Calculated properties

At the SevenNet-0 (machine-learned potential) level, HfZrCO (space group R3m, #160) shows a volume of the conventional unit cell (hexagonal axes) of 151.7 Å³ and a number of atoms in the cell of 12.

According to r2SCAN, CsAgMgI4 (space group I222) has a volume of the unit cell of 639.7 Å³, a number of atoms in the cell of 14 and a volume per atom of 45.69 Å³.

At the r²SCAN+rVV10 level, Sr$_3$PdAs$_2$ (space group Pnma, #62) shows a unit cell volume (24 atoms) of 660.7 Å³.

At the PBEsol level, SrPb4Te2Se3 (space group Cm) shows a conventional cell volume of 618.7 Å³ and a number of formula units Z of 2.

At the PBEsol level, KAlTe2 (space group I4/mcm) shows a unit-cell volume (16 atoms) of 495.0 Å³.

At the HSE06 level, CsHSe$_3$ (space group P2$_1$, #4) shows a conventional cell volume (10 atoms) of 337.9 Å³.

According to PBE, Ba3ZrNb2O9 (space group P-3m1) has a unit cell volume of 215.2 Å³ and a number of atoms in the cell of 15.

At the r2SCAN level, Sc$_2$Ni$_6$B (space group Fm$\bar{3}$m, #225) shows a unit cell volume (36 atoms) of 423.7 Å³ and a volume per atom of 11.77 Å³.

At the r2SCAN level, MgHfF6 (space group R-3) shows a volume of the conventional unit cell (hexagonal axes) of 376.8 Å³, a number of atoms in the cell of 24 and a volume per atom of 15.70 Å³.

At the PBE level, Te (space group Pm-3m) shows a unit cell volume of 32.77 Å³ and a number of atoms in the cell of 1.

According to MACE-MPA-0 (machine-learned potential), Mg$_3$CdZn$_4$Se$_8$ (space group Pm, #6) has a volume of the conventional unit cell of 413.0 Å³ and a number of formula units Z of 1.

According to r2SCAN, BaSrPdAg$_3$Ga$_4$ (space group I2$_1$2$_1$2$_1$, #24) has a unit cell volume of 887.7 Å³ and a number of formula units Z of 4.

According to r2SCAN, NaAg$_2$F$_4$ (space group I4/mmm, #139) has a volume of the unit cell (Z = 2) of 199.2 Å³.

According to r2SCAN, RuCu$_2$Al (space group F$\bar{4}$3m, #216) has a cell volume V (16 atoms) of 200.8 Å³.

At the PBEsol level, anti-NiAs-type niobium mononitride shows a conventional cell volume (Z = 2) of 41.75 Å³.

According to r2SCAN, Ru$_3$RhAl$_4$ (space group P4/mmm, #123) has a volume of the unit cell of 105.9 Å³, a number of atoms in the cell of 8 and a volume per atom of 13.24 Å³.

At the r²SCAN+rVV10 level, Pb$_7$S$_5$Se$_2$ (space group C2/m, #12) shows a unit cell volume of 755.4 Å³ and a number of formula units Z of 2.

According to PBEsol, Cs$_2$Au$_3$TlSb$_2$ (space group P$\bar{3}$m1, #164) has a cell volume of 315.1 Å³ and a number of formula units Z of 1.

According to MACE-MPA-0 (machine-learned potential), TaWMo$_3$ (space group Cm, #8) has a unit-cell volume (10 atoms) of 162.6 Å³.

According to PET-OMAD-S (machine-learned potential), La$_2$Pd$_3$CuIn$_4$ (space group P$\bar{4}$m2, #115) has a unit cell volume (Z = 1) of 222.3 Å³.

At the PBEsol level, LaCuCoP$_2$ (space group I$\bar{4}$m2, #119) shows a unit cell volume (10 atoms) of 154.5 Å³.

At the r2SCAN level, calcium bromide iodide (space group I4/m, #87) shows a unit cell volume (Z = 8) of 1004 Å³.

At the HSE06 level, Nb5Pb3 (space group Cmmm) shows a unit-cell volume (Z = 2) of 319.9 Å³.

According to r2SCAN, SrPd$_4$In$_6$ (space group P$\bar{6}$m2, #187) has a cell volume V (Z = 1) of 233.0 Å³.